formula  symmetry  system  method  remark  result
Ca1 Rh6 Y5  No. 71  -  DFT (r2SCAN)  -  4d orbital population per Y atom (occupied states) 2.0; centre of gravity of the occupied Y 4d states with respect to the Fermi energy -2.44 eV; 4d orbital population per Rh atom (occupied states) 8.5; centre of gravity of the occupied Rh 4d states with respect to the Fermi energy -2.31 eV
V1 Zn6  No. 225  -  DFT (r2SCAN)  -  partial DOS of V 3d states at EF per eV and V atom 1.76; partial DOS of Zn 3d states at EF per eV and Zn atom 0.009
O8 Sn3 Ti1  No. 71  O vacancy, site 8m at 0.24 0 0.19, in the growth that favours it most  r2SCAN with HSE06 band edges  further charges may be stable  defect formation enthalpy with the Fermi energy at midgap 0.37 eV
Hf1 Pd3  No. 221  -  DFT-PBEsol  -  density of states within about 0.4 eV of the Fermi energy 0.475 states/eV per atom
Eu4 I6 O1  No. 186  -  r2SCAN+rVV10  -  elastic stiffness constant C11 51.2 GPa; elastic stiffness constant C12 22.9 GPa; elastic stiffness constant C13 19.7 GPa; elastic stiffness constant C33 50.1 GPa; elastic stiffness constant C44 12.9 GPa
Hf1 Ni1 O6 Pt1  No. 102  -  r2SCAN+U  -  energy above the ground-state hull 128 meV/atom; ρ 8.68 g/cm3; spin-orbit-corrected formation energy per atom -1.707 eV atom⁻¹
As1 Bi1 Sb2 Y4  No. 65  -  DFT (LDA)  -  calculated bandgap 0.00 eV
NiVO4  C2/m  (001) surface, 12.0 Å film  DFT-PBEsol  -  net magnetic moment μ 0.09 Bohr magnetons per atom
Pd1 Ta3  No. 223  -  hybrid DFT (HSE06)  -  density of states within about 0.2 eV of the Fermi energy 0.624 states/eV per atom
O6 Pd1 Sr2 Ti1  No. 87  -  DFT (r2SCAN)  -  E_f -2.54 eV atom⁻¹
Au2PdSn4  R-3m  -  r2SCAN+SOC  -  E_f -0.20 eV atom⁻¹
Cu2 Ni5 Rh1  No. 71  -  DFT (r2SCAN)  -  ρλ along the worst axis 7.78 ×10⁻¹⁶ Ω m²; spin polarization P of the electric current 22 %
Cd2ZnSe2S  Cmc21  Li on Zn's site  r2SCAN+rVV10 with HSE06 band edges  -  trap level Et − Ev (0/1−) 0.09 eV; trap depth Ec − Et (0/1−) 1.93 eV
As1 Pd6 Sn2  No. 189  -  DFT (r2SCAN)  -  dimensionless electron–phonon coupling (EPC) strength λ 0.23; relative contribution of the three lowest phonon branches to λ 44 %; SC transition temperature (Tc) 0.00 K; anisotropic superconducting transition temperature 0.00 K; γ (with electron-phonon mass enhancement) 5.1 mJ/(K² mol of formula units); density of states at the Fermi level for both spins 0.19 per eV per atom
As1 Ba6 I3 Sb2  No. 12  -  r2SCAN+rVV10  -  4s orbital population per As atom (occupied states) 1.8; DOS-weighted average of E − E_VBM over occupied As 4s states -8.50 eV; 4p orbital population per As atom (occupied states) 5.0; DOS-weighted average of E − E_VBM over occupied As 4p states -0.54 eV; 5p orbital population per I atom (occupied states) 5.7; DOS-weighted average of E − E_VBM over occupied I 5p states -3.70 eV
C3 Co2 Tb4  No. 10  -  DFT (r2SCAN)  -  E_f -0.39 eV atom⁻¹
NbAs(001)/MgCu2(111) interface, coincidence cell 3  -  -  r2SCAN+rVV10  -  shortest interatomic distance across the interface 2.45 Å
(C3H6O)(Br2)  No. 15  -  r2SCAN+rVV10  -  E_f -0.29 eV atom⁻¹
MgIr2O6  Cmmm  -  DFT (r2SCAN)  -  cell parameter a 6.360 Å; b 6.468 Å; unit cell dimension c 9.390 Å; ρ 8.679 g/cm3; mean nearest-neighbour (NN) spacing 1.944 Å
Mo3 W1  No. 123  -  DFT (r2SCAN)  -  DOS at the Fermi level (SOC included) 0.50 per eV per atom
Pt2 Sb1 Y5 (110) surface  No. 140  terminated by a half layer of Y2Sb2 over 2 Y  DFT (r2SCAN)  -  work function Φ 3.11 eV
Cu2 In1 Zr1  No. 225  -  DFT (r2SCAN)  -  root-mean-square displacement of Cu along one axis at 0 K 0.048 Å; root-mean-square displacement of Zr along one axis at 0 K 0.037 Å; root-mean-square displacement of In along one axis at 0 K 0.036 Å
zinc-blende AlP  -  H in an interstitial position, in the growth that favours it most  r2SCAN with HSE06 band edges  -  defect formation enthalpy with the Fermi energy at midgap 1.92 eV
Cu2 Mo1 O4  No. 227  -  r2SCAN+SOC  The undoped crystal's own electrons and holes change the coefficient by 10 μV/K or more up to 10¹⁸ per cm³ at 600 K and up to 10²⁰ at 900 K, and the second set's often at heavier doping and lower temperature too. Those values, of which some even have their sign reversed, hang on the gap, and on giving electrons and holes the same relaxation time. r2SCAN usually makes a gap too narrow. HSE06 gives these bands a gap of 1.94 eV  Seebeck coefficient S of the undoped material at 600 K -458 μV K⁻¹; Seebeck coefficient S of the undoped material at 900 K -351 μV K⁻¹
As1 Cr2 Pd8  No. 71  -  DFT (r2SCAN)  -  net magnetic moment μ 0.00 Bohr magnetons per atom
BaMg2Sb2  P-3m1  Ba on Mg's site, in the growth that favours it most  r2SCAN+rVV10 with HSE06 band edges  -  defect formation enthalpy with the Fermi energy at midgap 1.62 eV
β-PrZnPO  -  -  DFT (r2SCAN)  -  5d orbital population per Pr atom (occupied states) 1.5; DOS-weighted average of E − E_VBM over occupied Pr 5d states -4.15 eV; 3d orbital population per Zn atom (occupied states) 10; DOS-weighted average of E − E_VBM over occupied Zn 3d states -7.21 eV; 3p orbital population per P atom (occupied states) 4.5; DOS-weighted average of E − E_VBM over occupied P 3p states -2.70 eV
Co1 O6 Sc1 Sm2  No. 14  Sc vacancy, in the growth that favours it most  r2SCAN with HSE06 band edges  -  formation energy (charge -3, Fermi level at VBM) 7.35 eV
amorphous AlSiTiOx (Al:Si:Ti = 70:22:8)  -  -  r2SCAN+rVV10  a learned potential made the glass; this method failed its lab check; its conductivities tend to be low  thermal conductivity (Allen-Feldman, 100 K) 0.519 W/mK; thermal conductivity (Allen-Feldman, 150 K) 0.799 W/mK; thermal conductivity (Allen-Feldman, 200 K) 1.01 W/mK; thermal conductivity (Allen-Feldman, 250 K) 1.17 W/mK; thermal conductivity (Allen-Feldman, 400 K) 1.43 W/mK; thermal conductivity (Allen-Feldman, 500 K) 1.52 W/mK
Cl4 Ga1 Hg1  No. 2  -  r2SCAN+rVV10  -  bulk modulus 13 GPa
CaRh4Ga2Si  R-3m  -  DFT (r2SCAN)  -  shear modulus 41.4 GPa; Young's modulus E 107 GPa; transverse contraction ratio 0.29; ρ 8.36 g/cm3; bulk modulus B 51.8 GPa; universal elastic anisotropy (AU) 3.2
amorphous ZrTaLuOx (Zr:Ta:Lu = 53:40:7)  -  -  r2SCAN+rVV10  a learned potential made the glass  mass density 6.75 g/cm3